{"formula": "orthorhombic LiZnNiF6", "sg": "Cmm2", "xc": "r²SCAN+U", "remark": "the magnetic order is undecided", "magnetization M [μB per atom]": 0.00}
{"formula": "rhombohedral Gd4Ni3Ru3Ga2", "sg": "R-3m", "xc": "r2SCAN", "remark": "the magnetic order is undecided", "magnetization M [μB per atom]": 2.25}
{"formula": "Mn2Be4C3", "sg": "P-3m1", "xc": "r²SCAN+rVV10", "magnetization M [μB per atom]": 0.00}
{"formula": "tetragonal YPt2Ge2", "sg": "P4/nmm", "xc": "r2SCAN", "magnetization M [μB per atom]": 0.00}